Computed values

With PBEsol, harmonic, we obtain for TlInI2 (Amm2) (element: Tl) a ratio of the lowest phonon gap's upper edge to its lower (1 if there is no gap) by PBEsol of 1, a zero-point energy by PBEsol of 10.0 meV per atom, a vibrational entropy at 298 K by PBEsol of 243.2 J/(mol K), a harmonic heat capacity at 298 K by PBEsol of 99.2 J/(mol K), a mean frequency of Tl's vibrations by PBEsol of 39 cm⁻¹ and a root-mean-square displacement of Tl along one axis at 298 K by PBEsol of 0.192 Å. Calculations on Hf3Ge2 (P4/mbm) (element: Ge) with PBEsol, harmonic yield a ratio of the lowest phonon gap's upper edge to its lower (1 if there is no gap) by PBEsol of 1.23, a zero-point energy by PBEsol of 28.1 meV per atom, a vibrational entropy at 298 K by PBEsol of 176.5 J/(mol K), a mean frequency of Ge's vibrations by PBEsol of 196 cm⁻¹, a mean force constant of Ge by PBEsol of 173 N/m and a root-mean-square displacement of Ge along one axis at 0 K by PBEsol of 0.0362 Å. With PBEsol, harmonic, we obtain for NaAcPo2 (R-3m) (element: Na) a ratio of the lowest phonon gap's upper edge to its lower (1 if there is no gap) by PBEsol of 1, a zero-point energy by PBEsol of 14.5 meV per atom, a vibrational entropy at 298 K by PBEsol of 209.2 J/(mol K), a mean frequency of Na's vibrations by PBEsol of 114 cm⁻¹, a mean force constant of Na by PBEsol of 18 N/m and a root-mean-square displacement of Na along one axis at 0 K by PBEsol of 0.0829 Å. With PBEsol, harmonic, we obtain for NaVMoO6 (P3) a ratio of the lowest phonon gap's upper edge to its lower (1 if there is no gap) by PBEsol of 1.03, a zero-point energy by PBEsol of 71.4 meV per atom and a vibrational entropy at 298 K by PBEsol of 178.2 J/(mol K). Calculations on LiIrSb (P4/nmm) (element: Sb) with PBEsol, harmonic yield a ratio of the lowest phonon gap's upper edge to its lower (1 if there is no gap) by PBEsol of 1.15, a zero-point energy by PBEsol of 36.6 meV per atom, a vibrational entropy at 298 K by PBEsol of 96.6 J/(mol K), a harmonic heat capacity at 298 K by PBEsol of 68.1 J/(mol K), a mean frequency of Sb's vibrations by PBEsol of 138 cm⁻¹ and a root-mean-square displacement of Sb along one axis at 298 K by PBEsol of 0.093 Å. Calculations on Th2OsN4 (I4/mmm) with PBEsol, harmonic yield a ratio of the lowest phonon gap's upper edge to its lower (1 if there is no gap) by PBEsol of 1, a zero-point energy by PBEsol of 61.1 meV per atom, a vibrational entropy at 298 K by PBEsol of 159.6 J/(mol K) and a harmonic heat capacity at 298 K by PBEsol of 137.2 J/(mol K). With PBEsol, harmonic, we obtain for NaFe2Al6Si3 (P6/mmm) (element: Si) a ratio of the lowest phonon gap's upper edge to its lower (1 if there is no gap) by PBEsol of 1.36, a zero-point energy by PBEsol of 47.1 meV per atom, a vibrational entropy at 298 K by PBEsol of 284 J/(mol K), a mean frequency of Si's vibrations by PBEsol of 278 cm⁻¹, a mean force constant of Si by PBEsol of 160 N/m and a root-mean-square displacement of Si along one axis at 0 K by PBEsol of 0.0526 Å. Calculations on ReRhPt (Pnma) (element: Pt) with PBEsol, harmonic yield a ratio of the lowest phonon gap's upper edge to its lower (1 if there is no gap) by PBEsol of 1, a zero-point energy by PBEsol of 29.4 meV per atom, a vibrational entropy at 298 K by PBEsol of 100.5 J/(mol K), a mean frequency of Pt's vibrations by PBEsol of 147 cm⁻¹, a mean force constant of Pt by PBEsol of 266 N/m and a root-mean-square displacement of Pt along one axis at 0 K by PBEsol of 0.0254 Å. Calculations on RuOsSi2 (Fm-3m) (element: Ru) with PBEsol, harmonic yield a ratio of the lowest phonon gap's upper edge to its lower (1 if there is no gap) by PBEsol of 1.11, a zero-point energy by PBEsol of 45.2 meV per atom, a vibrational entropy at 298 K by PBEsol of 98.4 J/(mol K), a mean frequency of Ru's vibrations by PBEsol of 201 cm⁻¹, a mean force constant of Ru by PBEsol of 257 N/m and a root-mean-square displacement of Ru along one axis at 0 K by PBEsol of 0.0304 Å. Calculations on TiMoSn (Cmcm) (element: Sn) with PBEsol, harmonic yield a ratio of the lowest phonon gap's upper edge to its lower (1 if there is no gap) by PBEsol of 1, a zero-point energy by PBEsol of 33.5 meV per atom, a vibrational entropy at 298 K by PBEsol of 93.0 J/(mol K), a mean frequency of Sn's vibrations by PBEsol of 145 cm⁻¹, a mean force constant of Sn by PBEsol of 164 N/m and a root-mean-square displacement of Sn along one axis at 0 K by PBEsol of 0.0335 Å. With PBEsol, harmonic, we obtain for Cs2BaI4 (I-42d) a ratio of the lowest phonon gap's upper edge to its lower (1 if there is no gap) by PBEsol of 1, a zero-point energy by PBEsol of 10.6 meV per atom, a vibrational entropy at 298 K by PBEsol of 415.8 J/(mol K) and a harmonic heat capacity at 298 K by PBEsol of 173.6 J/(mol K). Calculations on Ba3SiO (R-3c) (element: Ba) with PBEsol, harmonic yield a ratio of the lowest phonon gap's upper edge to its lower (1 if there is no gap) by PBEsol of 1, a zero-point energy by PBEsol of 23.2 meV per atom, a vibrational entropy at 298 K by PBEsol of 220.0 J/(mol K), a mean frequency of Ba's vibrations by PBEsol of 75 cm⁻¹ and a mean force constant of Ba by PBEsol of 58 N/m. Calculations on T2 phase W5SiB2 with PBEsol, harmonic yield a ratio of the lowest phonon gap's upper edge to its lower (1 if there is no gap) by PBEsol of 1.81, a zero-point energy by PBEsol of 50.6 meV per atom and a vibrational entropy at 298 K by PBEsol of 208.8 J/(mol K). Calculations on HfCoH6 (F-43m) with PBEsol, harmonic yield a ratio of the lowest phonon gap's upper edge to its lower (1 if there is no gap) by PBEsol of 1.37, a zero-point energy by PBEsol of 162.9 meV per atom, a vibrational entropy at 298 K by PBEsol of 84.0 J/(mol K) and a harmonic heat capacity at 298 K by PBEsol of 82.4 J/(mol K). With PBEsol, harmonic, we obtain for Y2Au2Sn (P4_2/mnm) a ratio of the lowest phonon gap's upper edge to its lower (1 if there is no gap) by PBEsol of 1, a zero-point energy by PBEsol of 19.4 meV per atom and a vibrational entropy at 298 K by PBEsol of 224.0 J/(mol K). Calculations on Be2PdS3 (P-4m2) with PBEsol, harmonic yield a ratio of the lowest phonon gap's upper edge to its lower (1 if there is no gap) by PBEsol of 1.21, a zero-point energy by PBEsol of 65.1 meV per atom and a vibrational entropy at 298 K by PBEsol of 115.2 J/(mol K). With PBEsol, harmonic, we obtain for Cs2SeI6 (Fm-3m) (element: Cs) a ratio of the lowest phonon gap's upper edge to its lower (1 if there is no gap) by PBEsol of 1.13, a zero-point energy by PBEsol of 12.6 meV per atom, a vibrational entropy at 298 K by PBEsol of 520.2 J/(mol K), a harmonic heat capacity at 298 K by PBEsol of 221.4 J/(mol K), a mean frequency of Cs's vibrations by PBEsol of 43 cm⁻¹ and a root-mean-square displacement of Cs along one axis at 298 K by PBEsol of 0.208 Å. With PBEsol, harmonic, we obtain for Li3AlP2 (I-42d) a ratio of the lowest phonon gap's upper edge to its lower (1 if there is no gap) by PBEsol of 1, a zero-point energy by PBEsol of 56.5 meV per atom, a vibrational entropy at 298 K by PBEsol of 116.4 J/(mol K) and a harmonic heat capacity at 298 K by PBEsol of 124.2 J/(mol K). With PBEsol, harmonic, we obtain for Ni3MnO6 (R3) a ratio of the lowest phonon gap's upper edge to its lower (1 if there is no gap) by PBEsol of 1.02, a zero-point energy by PBEsol of 72.8 meV per atom, a vibrational entropy at 298 K by PBEsol of 151 J/(mol K) and a harmonic heat capacity at 298 K by PBEsol of 184 J/(mol K). Calculations on CsSnIBr2 (P4/mbm) (element: Cs) with PBEsol, harmonic yield a ratio of the lowest phonon gap's upper edge to its lower (1 if there is no gap) by PBEsol of 1, a zero-point energy by PBEsol of 11.5 meV per atom, a vibrational entropy at 298 K by PBEsol of 295.5 J/(mol K), a harmonic heat capacity at 298 K by PBEsol of 123.5 J/(mol K), a mean frequency of Cs's vibrations by PBEsol of 37 cm⁻¹ and a root-mean-square displacement of Cs along one axis at 298 K by PBEsol of 0.251 Å. Calculations on KPtGa2 (R-3m) (element: K) with PBEsol, harmonic yield a ratio of the lowest phonon gap's upper edge to its lower (1 if there is no gap) by PBEsol of 1, a zero-point energy by PBEsol of 22.9 meV per atom, a vibrational entropy at 298 K by PBEsol of 167.2 J/(mol K), a mean frequency of K's vibrations by PBEsol of 96 cm⁻¹, a mean force constant of K by PBEsol of 23 N/m and a root-mean-square displacement of K along one axis at 0 K by PBEsol of 0.0699 Å. With PBEsol, harmonic, we obtain for TaNbSn (Cmcm) (element: Sn) a ratio of the lowest phonon gap's upper edge to its lower (1 if there is no gap) by PBEsol of 1, a zero-point energy by PBEsol of 28.0 meV per atom, a vibrational entropy at 298 K by PBEsol of 104.7 J/(mol K), a mean frequency of Sn's vibrations by PBEsol of 146 cm⁻¹, a mean force constant of Sn by PBEsol of 161 N/m and a root-mean-square displacement of Sn along one axis at 0 K by PBEsol of 0.0331 Å. Calculations on RbCdSb (P-6m2) (element: Rb) with PBEsol, harmonic yield a ratio of the lowest phonon gap's upper edge to its lower (1 if there is no gap) by PBEsol of 1, a zero-point energy by PBEsol of 15.3 meV per atom, a vibrational entropy at 298 K by PBEsol of 156.0 J/(mol K), a mean frequency of Rb's vibrations by PBEsol of 60 cm⁻¹, a mean force constant of Rb by PBEsol of 19 N/m and a root-mean-square displacement of Rb along one axis at 0 K by PBEsol of 0.0592 Å. Calculations on CdZnS2 (I-42d) with PBEsol, harmonic yield a ratio of the lowest phonon gap's upper edge to its lower (1 if there is no gap) by PBEsol of 1.35, a zero-point energy by PBEsol of 35.9 meV per atom and a vibrational entropy at 298 K by PBEsol of 131.2 J/(mol K).